Calculated properties

compound  symmetry  method  effective mass of electrons [m_e]
monoclinic NaGdPdO3  C2/m, No. 12  DFT (r2SCAN)  0.55